DFT results

Q: What does DFT-r2SCAN give for Al<sub>3</sub>IrTi<sub>2</sub> [P6<sub>3</sub>/mmc]?
A: The DOS at E<sub>F</sub> is 0.51 per eV per atom.

Task: estimate the r2SCAN+U result for PtNiO<sub>4</sub> [I4<sub>1</sub>md].
Answer: DOS at E<sub>F</sub> 0.37 per eV per atom

Task: estimate the DFT-r2SCAN result for Y4Ir2Au [R-3m].
Answer: DOS at E<sub>F</sub> 0.52 per eV per atom

Q: What does DFT-r2SCAN give for AuNi<sub>3</sub>Ca<sub>2</sub>Ge<sub>4</sub> [P-4m2]?
A: The DOS at E<sub>F</sub> is 0.47 per eV per atom.

Task: estimate the DFT-r2SCAN result for Al<sub>2</sub>Ni<sub>3</sub>Ti [P4/mmm].
Answer: DOS at E<sub>F</sub> 0.62 per eV per atom

Q: What does DFT-r2SCAN give for PdCoLaSi<sub>2</sub> [I-4m2]?
A: The DOS at E<sub>F</sub> is 0.40 per eV per atom.

Task: estimate the r2SCAN+U result for TaCu<sub>2</sub>F<sub>8</sub> [P-3m1].
Answer: DOS at E<sub>F</sub> 0.14 per eV per atom

Task: estimate the DFT-r2SCAN result for YWFe11 [Imm2].
Answer: DOS at E<sub>F</sub> 0.61 per eV per atom

Task: estimate the DFT-r2SCAN result for Sn<sub>4</sub>ZnAu<sub>3</sub>La<sub>2</sub> [P-4m2].
Answer: DOS at E<sub>F</sub> 0.28 per eV per atom

Task: estimate the DFT-r2SCAN result for ZnZr<sub>6</sub>Te<sub>2</sub> [P-62m].
Answer: DOS at E<sub>F</sub> 0.41 per eV per atom

Q: What does DFT-r2SCAN give for Y2Sc3Sn2 [C2/m]?
A: The DOS at E<sub>F</sub> is 0.62 per eV per atom.

Task: estimate the DFT-r2SCAN result for Zr4N3 [C2/m].
Answer: DOS at E<sub>F</sub> 0.36 per eV per atom

Task: estimate the DFT-r2SCAN result for Zn<sub>7</sub>Cu [Fm-3m].
Answer: DOS at E<sub>F</sub> 0.30 per eV per atom

Q: What does DFT-r2SCAN give for SnGa<sub>3</sub>Y<sub>4</sub> [Pmm2]?
A: The DOS at E<sub>F</sub> is 0.55 per eV per atom.

Task: estimate the r2SCAN+U+rVV10 result for CrCoI<sub>6</sub> [C2/c].
Answer: DOS at E<sub>F</sub> 0.86 per eV per atom

Task: estimate the DFT-r2SCAN result for MgNi3Al9 [C2/m].
Answer: DOS at E<sub>F</sub> 0.26 per eV per atom

Task: estimate the DFT-r2SCAN result for Ni<sub>4</sub>ZrSc<sub>2</sub>Ge<sub>4</sub> [Immm].
Answer: DOS at E<sub>F</sub> 0.57 per eV per atom

Q: What does DFT-r2SCAN give for In<sub>2</sub>Mg<sub>2</sub>Ca<sub>2</sub>N [I4<sub>1</sub>/amd]?
A: The DOS at E<sub>F</sub> is 0.21 per eV per atom.

Task: estimate the DFT-r2SCAN result for Ti<sub>3</sub>ZrC<sub>2</sub>S<sub>2</sub> [P3m1].
Answer: DOS at E<sub>F</sub> 0.21 per eV per atom

Q: What does DFT-r2SCAN give for MoAl3 [C2/m]?
A: The DOS at E<sub>F</sub> is 0.025 per eV per atom.

Q: What does DFT-r2SCAN give for Ni<sub>2</sub>MgSc<sub>2</sub> [P4/mbm]?
A: The DOS at E<sub>F</sub> is 0.85 per eV per atom.

Q: What does DFT-r2SCAN give for Zn<sub>2</sub>CuSc<sub>3</sub> [Cmmm]?
A: The DOS at E<sub>F</sub> is 0.73 per eV per atom.

Q: What does DFT-r2SCAN give for Cu<sub>8</sub>Ge<sub>2</sub>Si [Immm]?
A: The DOS at E<sub>F</sub> is 0.21 per eV per atom.

Q: What does DFT-r2SCAN give for AuY<sub>3</sub>N [Pm-3m]?
A: The DOS at E<sub>F</sub> is 0.85 per eV per atom.